First-principles data

1. Cs2AgZn(SCN)5 (space group Pmn21): HSE06 calculated band gap 4.17 eV
2. Ir1 Rh2 S6 Te3 (space group C2/m): HSE06 (remark: doubtful: the cell and its end members may not have kept one structure) RhTeS2–IrTeS2 mixing energy (R-3m endmembers as reference) 0.210 meV atom⁻¹
3. Ba5 Ga1 O11 Rh2 (space group Pnma): r2SCAN n(Rh 4d) per atom summed over filled states 6.8, centre of gravity of the occupied Rh 4d states with respect to the top of the valence band -3.93 eV, n(O 2p) per atom summed over filled states 5.1, centre of gravity of the occupied O 2p states with respect to the top of the valence band -2.79 eV
4. CsKNb2O6 (space group R3m): r2SCAN volume 14.1 Å^3/atom
5. KBiS2 (space group R-3m), interstitial S, in the growth that favours it most: r2SCAN+rVV10 with HSE06 band edges (remark: further charges may be stable) defect formation energy E^f for a mid-gap Fermi level 1.42 eV
6. Bi1 Cs1 Ge1 I6 (space group P312): r2SCAN non-SOC r2SCAN band gap 2.76 eV
7. Ag2 Li2 Se4 Ti1 (space group C222): PBEsol (remark: doubtful) direction-averaged optical dielectric constant 6.492, direction-averaged n(0) 2.548
8. Cu4 Y1 Zn2 (space group I4/mmm), +2.25% (001) biaxial strain: LDA lowest Γ-point phonon frequency excluding acoustic modes (imaginary reported as negative) 105.9 cm^-1